Calculated properties

LDA run on Ta2O5 (Cmmm) finished: cell volume (Z = 2) = 188.9 Å³, volume per atom = 13.49 Å³
vdW-DF-cx run on BeHg2Zn2Se5 (I-4m2) finished: cell volume (Z = 2) = 478.4 Å³
r²SCAN+rVV10 run on orthorhombic SnHfTe4 (Cmc2_1) finished: cell volume (Z = 4) = 763.9 Å³, volume per atom = 31.83 Å³
PET-OMat-S (machine-learned potential) run on monoclinic AlGa2InP4 (Pm) finished: cell volume = 177.7 Å³, number of formula units Z = 1